Calculated properties

orthorhombic Ge2SiC (Pmm2)
functional: r²SCAN
remark: doubtful: the k-mesh, or the interpolation on it, may be too coarse
longest center-to-vertex distance in the Si coordination polyhedron: 1.901 Å